First-principles data

Within r2SCAN+rVV10 with HSE06 band edges, Fm-3m CaF2(111) on R-3c CaCO3(0001) is found to have a valence offset (film less substrate) of -2.39 eV and a conduction offset (film less substrate) of -0.0290 eV. a hexagonal AgCoO₂(101̄0)/cubic InP(110) stack was studied in r2SCAN+rVV10 with HSE06 band edges, where its valence offset (film less substrate) equals -0.689 eV and its conduction offset (film less substrate) equals 0.724 eV. Within r2SCAN+rVV10 with HSE06 band edges, Pm-3m Sr3BiN(100) on Pnma BaCO3(101) is found to have a valence offset (film less substrate) of 4.12 eV and a conduction offset (film less substrate) of -1.42 eV. an orthorhombic Sr₂Si(100)/orthorhombic AlInN₂(010) [wurtzite (10-10)] stack was studied in r2SCAN+rVV10 with HSE06 band edges, where its valence offset (film less substrate) equals 1.31 eV and its conduction offset (film less substrate) equals -0.417 eV. a rhombohedral KTbS₂(101̄1)/rhombohedral Sb₂Te₃(0001) stack was studied in r2SCAN+rVV10 with HSE06 band edges (remark: 4f levels left out), where its valence offset (film less substrate) equals -0.829 eV and its conduction offset (film less substrate) equals 2.10 eV. an orthorhombic BaCu₂S₂(100)/monoclinic AsS₂(100) stack was studied in r2SCAN+rVV10 with HSE06 band edges, where its valence offset (film less substrate) equals 0.57 eV and its conduction offset (film less substrate) equals 0.55 eV. Within r2SCAN+rVV10 with HSE06 band edges, a tetragonal AgInSe₂(110)/tetragonal InGaAs₂(112) [zincblende (110)] stack, fit 2 (remark: not checked against measurements) is found to have a valence offset (film less substrate) of -0.60 eV and a conduction offset (film less substrate) of -0.28 eV. Cmc21 K2Se3(100) on Cmcm Ta3N5(001) was studied in r2SCAN+rVV10 with HSE06 band edges, where its valence offset (film less substrate) equals 0.425 eV and its conduction offset (film less substrate) equals -0.327 eV.